Calculated properties

According to r²SCAN+rVV10, AgAlSnTe4 in I-4 (temp. 600 K) has a phonon frequency below which 50% of the heat is carried of 25 1/cm and a phonon frequency below which 90% of the heat is carried of 46 1/cm.
According to r²SCAN+U, FeGaRuO6 in P-31c (temp. 600 K) has a phonon frequency below which 50% of the heat is carried of 72 1/cm and a phonon frequency below which 90% of the heat is carried of 191 1/cm.
According to r²SCAN+U, Sr2Mn(BO3)2 in C2/m (temp. 600 K) has a phonon frequency below which 50% of the heat is carried of 70 1/cm and a phonon frequency below which 90% of the heat is carried of 277 1/cm.
According to r²SCAN, calcium orthogermanate (Ca2GeO4) in Fddd (temp. 300 K) has a phonon frequency below which 50% of the heat is carried of 74 1/cm and a phonon frequency below which 90% of the heat is carried of 195 1/cm.
At the r²SCAN level, LaOS in Cmce (temp. 300 K) shows a phonon frequency below which 50% of the heat is carried of 60 1/cm and a phonon frequency below which 90% of the heat is carried of 274 1/cm.
According to r²SCAN+U, Zn3MnFe8O16 in P-4m2 (temp. 300 K) has a phonon frequency below which 50% of the heat is carried of 64 1/cm and a phonon frequency below which 90% of the heat is carried of 121 1/cm.
According to r²SCAN, MgZnSi2As4 in I-4 (temp. 300 K) has a phonon frequency below which 50% of the heat is carried of 47 1/cm and a phonon frequency below which 90% of the heat is carried of 113 1/cm.
According to r²SCAN, Bi3Al5S12 in Ia-3d (temp. 300 K) has a phonon frequency below which 50% of the heat is carried of 51 1/cm and a phonon frequency below which 90% of the heat is carried of 283 1/cm.
According to r²SCAN, Gd7O12 in R-3 (temp. 600 K) has a phonon frequency below which 50% of the heat is carried of 50 1/cm and a phonon frequency below which 90% of the heat is carried of 128 1/cm.
According to r²SCAN, Y2RhSbO7 in Imma (temp. 300 K) has a phonon frequency below which 50% of the heat is carried of 59 1/cm and a phonon frequency below which 90% of the heat is carried of 164 1/cm.
According to r²SCAN+U, BaMnO2Br in Cmcm (temp. 600 K) has a phonon frequency below which 50% of the heat is carried of 85 1/cm and a phonon frequency below which 90% of the heat is carried of 357 1/cm.
According to r²SCAN+U, CoMnWO6 in P-31c (at 300 K) has a phonon frequency below which 50% of the heat is carried of 59 1/cm and a phonon frequency below which 90% of the heat is carried of 186 1/cm.
At the r²SCAN level, Cu2ZnSiTeS3 in Cm (at 300 K) shows a phonon frequency below which 50% of the heat is carried of 36 1/cm and a phonon frequency below which 90% of the heat is carried of 59 1/cm.
According to r²SCAN, Cu3Au-type TiPt3 (temp. 300 K) has a phonon frequency below which 50% of the heat is carried of 82 1/cm and a phonon frequency below which 90% of the heat is carried of 194 1/cm.
According to r²SCAN+rVV10, ilmenite-type TlSbO3 (temp. 600 K) has a phonon frequency below which 50% of the heat is carried of 99 1/cm and a phonon frequency below which 90% of the heat is carried of 313 1/cm.